r²SCAN run on LiMnP (P4/nmm, #129) finished: electric field gradient Vzz at Li = -0.08 ×10²¹ V/m², ηQ(Li) = 0.00, abs(CQ) for Li = 0.078 MHz, max. NQR freq. (Li) = 0.039 MHz, electric field gradient Vzz at Mn = 2.53 ×10²¹ V/m², ηQ(Mn) = 0.00
r2SCAN+U run on Rb3SrCe2O6 (C2/m, #12) finished: electric field gradient Vzz at Sr = 9.27 ×10²¹ V/m², ηQ(Sr) = 0.05, abs(CQ) for Sr = 68.3 MHz, max. NQR freq. (Sr) = 11.4 MHz
PBEsol run on CuCr2IO6 (R3, #146) finished: largest single-site spin moment (m_max) = 2.426 μ_B
r²SCAN run on rocksalt VC (remark: without LO-TO splitting) finished: highest optical phonon frequency at Γ = 534 cm⁻¹
HSE06 run on rutile GeO2 (P4_2/mnm, #136), defect pair of a substitutional F impurity at the O site and a substitutional F impurity at the O site (remark: shallow levels aren't counted) finished: only thermodynamically stable charge state = 2 e
r²SCAN run on RbZnP (P6_3/mmc, #194), (0001) surface plane finished: surface energy σ = 0.5 J/m2
PBEsol run on AgCa2GaTe4 (I-42m) finished: lowest optical-branch frequency at the BZ center (negative for an imaginary mode) = 25.35 cm⁻¹
r²SCAN run on Ca2Ir2GaGe3 (Cm, #8) finished: plasma energy = 4.23 eV, rms electron group velocity at EF = 5.85 ×10⁵ m/s, ρ0 × λ = 17.0 ×10⁻¹⁶ Ω m², minimum unscreened plasma frequency = 3.33 eV, largest principal plasma frequency = 5.55 eV, product of resistivity and electron mean free path along the most favourable axis = 10.5 ×10⁻¹⁶ Ω m²
r²SCAN run on EuZrS3 (Pnma) finished: mean Bader charge on europium atoms = 1.60 e, mean Bader charge on zirconium atoms = 2.17 e, mean Bader charge on sulfur atoms = -1.26 e
HSE06 run on ErCuS2 (Pnma, #62), substitutional F impurity at the S site, crystallographic site 4c, frac. coords. [0.3, 0.25, 0.26] (remark: 4f levels left out) finished: transition level (-1/+1) above Ev = 2.36 eV, transition level (-1/+1) below Ec = 0.30 eV
r²SCAN run on amorphous (ZrO2)0.523(TiO2)0.314(Ta2O5)0.122(Lu2O3)0.041 (remark: a learned potential made the glass) finished: ε(0) = 22.6
r²SCAN run on Zn6Ga12Sn (R-3m, #166) finished: electric field gradient Vzz at Zn = -1.11 ×10²¹ V/m², ηQ(Zn) = 0.45, abs(CQ) for Zn = 3.28 MHz, max. NQR freq. (Zn) = 0.949 MHz